## BaCr2S4 (space group Pmmn, No. 59)
DFT (r2SCAN) results
lattice vibrational entropy at 50 K: 16.1 J/(mol K)
lattice vibrational entropy at 100 K: 54.6 J/(mol K)
lattice vibrational entropy at 200 K: 133.0 J/(mol K)
lattice vibrational entropy at 298 K: 192.5 J/(mol K)
lattice vibrational entropy at 600 K: 307.3 J/(mol K)
lattice vibrational entropy at 1000 K: 395.5 J/(mol K)

## La2MgNbO6 (space group P21/c, No. 14)
DFT (r2SCAN) results
lattice vibrational entropy at 50 K: 15 J/(mol K)
lattice vibrational entropy at 100 K: 55 J/(mol K)
lattice vibrational entropy at 200 K: 143 J/(mol K)
lattice vibrational entropy at 298 K: 217 J/(mol K)
lattice vibrational entropy at 600 K: 372 J/(mol K)
lattice vibrational entropy at 1000 K: 495 J/(mol K)

## V2O4F (space group Cc)
r²SCAN+U results
lattice vibrational entropy at 50 K: 11.2 J/(mol K)
lattice vibrational entropy at 100 K: 37.1 J/(mol K)
lattice vibrational entropy at 200 K: 92.4 J/(mol K)
lattice vibrational entropy at 298 K: 138.6 J/(mol K)
lattice vibrational entropy at 600 K: 240.1 J/(mol K)
lattice vibrational entropy at 1000 K: 323.4 J/(mol K)

## HfCuSi2 (space group P4/nmm, No. 129)
DFT (r2SCAN) results
lattice vibrational entropy at 50 K: 6.8 J/(mol K)
lattice vibrational entropy at 100 K: 29.2 J/(mol K)
lattice vibrational entropy at 200 K: 74.4 J/(mol K)
lattice vibrational entropy at 298 K: 108.4 J/(mol K)
lattice vibrational entropy at 600 K: 174.0 J/(mol K)
lattice vibrational entropy at 1000 K: 224.0 J/(mol K)

## Sc3PdAu2In3 (space group P-62m, No. 189)
DFT (r2SCAN) results
lattice vibrational entropy at 50 K: 48.6 J/(mol K)
lattice vibrational entropy at 100 K: 136.8 J/(mol K)
lattice vibrational entropy at 200 K: 267.3 J/(mol K)
lattice vibrational entropy at 298 K: 351.0 J/(mol K)
lattice vibrational entropy at 600 K: 504.9 J/(mol K)
lattice vibrational entropy at 1000 K: 619.2 J/(mol K)

## LaCrO3 (space group Pnma, No. 62)
r²SCAN+U results
lattice vibrational entropy at 50 K: 6.0 J/(mol K)
lattice vibrational entropy at 100 K: 23.5 J/(mol K)
lattice vibrational entropy at 200 K: 64.0 J/(mol K)
lattice vibrational entropy at 298 K: 99.5 J/(mol K)
lattice vibrational entropy at 600 K: 175.5 J/(mol K)
lattice vibrational entropy at 1000 K: 236.5 J/(mol K)

## MnFeSe2 (space group P-4m2, No. 115)
r²SCAN+rVV10 results
lattice vibrational entropy at 50 K: 18.8 J/(mol K)
lattice vibrational entropy at 100 K: 51.2 J/(mol K)
lattice vibrational entropy at 200 K: 104.8 J/(mol K)
lattice vibrational entropy at 298 K: 141.2 J/(mol K)
lattice vibrational entropy at 600 K: 208.4 J/(mol K)
lattice vibrational entropy at 1000 K: 259.2 J/(mol K)

## BaYCuTe3 (space group Cmcm, No. 63)
r²SCAN+rVV10 results
lattice vibrational entropy at 50 K: 48.0 J/(mol K)
lattice vibrational entropy at 100 K: 119.4 J/(mol K)
lattice vibrational entropy at 200 K: 212.4 J/(mol K)
lattice vibrational entropy at 298 K: 270.0 J/(mol K)
lattice vibrational entropy at 600 K: 373.8 J/(mol K)
lattice vibrational entropy at 1000 K: 450.0 J/(mol K)

## ordered Ba0.5Sr0.5Hf0.5Zr0.5O3 (space group P21, No. 4)
DFT (r2SCAN) results
lattice vibrational entropy at 50 K: 11.0 J/(mol K)
lattice vibrational entropy at 100 K: 37.0 J/(mol K)
lattice vibrational entropy at 200 K: 86.5 J/(mol K)
lattice vibrational entropy at 298 K: 125.0 J/(mol K)
lattice vibrational entropy at 600 K: 203.0 J/(mol K)
lattice vibrational entropy at 1000 K: 264.5 J/(mol K)

## CuMg14AlO16 (space group Pmmm, No. 47)
DFT (r2SCAN) results
lattice vibrational entropy at 50 K: 10 J/(mol K)
lattice vibrational entropy at 100 K: 61 J/(mol K)
lattice vibrational entropy at 200 K: 259 J/(mol K)
lattice vibrational entropy at 298 K: 467 J/(mol K)
lattice vibrational entropy at 600 K: 941 J/(mol K)
lattice vibrational entropy at 1000 K: 1328 J/(mol K)

## half-Heusler TiNiGe (space group F-43m, No. 216)
DFT (r2SCAN) results
lattice vibrational entropy at 50 K: 3.0 J/(mol K)
lattice vibrational entropy at 100 K: 17.1 J/(mol K)
lattice vibrational entropy at 200 K: 50.7 J/(mol K)
lattice vibrational entropy at 298 K: 76.2 J/(mol K)
lattice vibrational entropy at 600 K: 125.7 J/(mol K)
lattice vibrational entropy at 1000 K: 163.5 J/(mol K)

## Er2Sn2O7 pyrochlore
DFT (r2SCAN) results
lattice vibrational entropy at 50 K: 18 J/(mol K)
lattice vibrational entropy at 100 K: 62 J/(mol K)
lattice vibrational entropy at 200 K: 153 J/(mol K)
lattice vibrational entropy at 298 K: 230 J/(mol K)
lattice vibrational entropy at 600 K: 396 J/(mol K)
lattice vibrational entropy at 1000 K: 529 J/(mol K)

## Ca2MnO3 (space group Immm, No. 71)
r²SCAN+U results
lattice vibrational entropy at 50 K: 5.4 J/(mol K)
lattice vibrational entropy at 100 K: 27.0 J/(mol K)
lattice vibrational entropy at 200 K: 82.8 J/(mol K)
lattice vibrational entropy at 298 K: 129.6 J/(mol K)
lattice vibrational entropy at 600 K: 225.0 J/(mol K)
lattice vibrational entropy at 1000 K: 299.4 J/(mol K)

## arsenopyrite-type RuAsS
DFT (r2SCAN) results
lattice vibrational entropy at 50 K: 2.4 J/(mol K)
lattice vibrational entropy at 100 K: 14.1 J/(mol K)
lattice vibrational entropy at 200 K: 44.4 J/(mol K)
lattice vibrational entropy at 298 K: 68.7 J/(mol K)
lattice vibrational entropy at 600 K: 117.0 J/(mol K)
lattice vibrational entropy at 1000 K: 154.5 J/(mol K)

## Sr4GeN4 (space group C2/c, No. 15)
DFT (r2SCAN) results
lattice vibrational entropy at 50 K: 21.6 J/(mol K)
lattice vibrational entropy at 100 K: 72.9 J/(mol K)
lattice vibrational entropy at 200 K: 166.5 J/(mol K)
lattice vibrational entropy at 298 K: 237.6 J/(mol K)
lattice vibrational entropy at 600 K: 380.7 J/(mol K)
lattice vibrational entropy at 1000 K: 492.3 J/(mol K)

## Sc2GeSe (space group R-3m)
DFT (r2SCAN) results
lattice vibrational entropy at 50 K: 7.6 J/(mol K)
lattice vibrational entropy at 100 K: 35.6 J/(mol K)
lattice vibrational entropy at 200 K: 87.6 J/(mol K)
lattice vibrational entropy at 298 K: 124.0 J/(mol K)
lattice vibrational entropy at 600 K: 191.2 J/(mol K)
lattice vibrational entropy at 1000 K: 241.6 J/(mol K)

## ZrTeO5 (space group C2/c, No. 15)
DFT (r2SCAN) results
lattice vibrational entropy at 50 K: 4.9 J/(mol K)
lattice vibrational entropy at 100 K: 25.2 J/(mol K)
lattice vibrational entropy at 200 K: 76.3 J/(mol K)
lattice vibrational entropy at 298 K: 122.5 J/(mol K)
lattice vibrational entropy at 600 K: 224.0 J/(mol K)
lattice vibrational entropy at 1000 K: 308.0 J/(mol K)

## Sc2Fe3Si (space group P63/mmc, No. 194)
DFT (r2SCAN) results
lattice vibrational entropy at 50 K: 4.8 J/(mol K)
lattice vibrational entropy at 100 K: 32.4 J/(mol K)
lattice vibrational entropy at 200 K: 99.6 J/(mol K)
lattice vibrational entropy at 298 K: 151.2 J/(mol K)
lattice vibrational entropy at 600 K: 250.2 J/(mol K)
lattice vibrational entropy at 1000 K: 325.2 J/(mol K)

## Ba5(PO4)3Br (space group P63/m, No. 176)
DFT (r2SCAN) results
lattice vibrational entropy at 50 K: 63 J/(mol K)
lattice vibrational entropy at 100 K: 187 J/(mol K)
lattice vibrational entropy at 200 K: 380 J/(mol K)
lattice vibrational entropy at 298 K: 523 J/(mol K)
lattice vibrational entropy at 600 K: 825 J/(mol K)
lattice vibrational entropy at 1000 K: 1073 J/(mol K)

## γ-NaBH4
DFT (r2SCAN) results
lattice vibrational entropy at 50 K: 6.0 J/(mol K)
lattice vibrational entropy at 100 K: 23.4 J/(mol K)
lattice vibrational entropy at 200 K: 57.0 J/(mol K)
lattice vibrational entropy at 298 K: 82.8 J/(mol K)
lattice vibrational entropy at 600 K: 141.6 J/(mol K)
lattice vibrational entropy at 1000 K: 197.4 J/(mol K)
experiment: NaBH4 (Fm-3m): standard entropy = 105 J/(mol K) (298 K)

## SrZnF4 (space group I41/a)
DFT (r2SCAN) results
lattice vibrational entropy at 50 K: 17.4 J/(mol K)
lattice vibrational entropy at 100 K: 54.6 J/(mol K)
lattice vibrational entropy at 200 K: 121.2 J/(mol K)
lattice vibrational entropy at 298 K: 171.0 J/(mol K)
lattice vibrational entropy at 600 K: 268.2 J/(mol K)
lattice vibrational entropy at 1000 K: 343.2 J/(mol K)

## La3Ga5O12 (space group Ia-3d, No. 230)
DFT (r2SCAN) results
lattice vibrational entropy at 50 K: 22 J/(mol K)
lattice vibrational entropy at 100 K: 92 J/(mol K)
lattice vibrational entropy at 200 K: 254 J/(mol K)
lattice vibrational entropy at 298 K: 396 J/(mol K)
lattice vibrational entropy at 600 K: 700 J/(mol K)
lattice vibrational entropy at 1000 K: 944 J/(mol K)

## Cs4CuAgAs2 (space group C2/m, No. 12)
r²SCAN+rVV10 results
lattice vibrational entropy at 50 K: 105.6 J/(mol K)
lattice vibrational entropy at 100 K: 212.0 J/(mol K)
lattice vibrational entropy at 200 K: 338.4 J/(mol K)
lattice vibrational entropy at 298 K: 416.0 J/(mol K)
lattice vibrational entropy at 600 K: 553.6 J/(mol K)
lattice vibrational entropy at 1000 K: 655.2 J/(mol K)

## CsCrV2O7 (space group P2/c, No. 13)
r²SCAN+U results
lattice vibrational entropy at 50 K: 19 J/(mol K)
lattice vibrational entropy at 100 K: 58 J/(mol K)
lattice vibrational entropy at 200 K: 141 J/(mol K)
lattice vibrational entropy at 298 K: 213 J/(mol K)
lattice vibrational entropy at 600 K: 373 J/(mol K)
lattice vibrational entropy at 1000 K: 505 J/(mol K)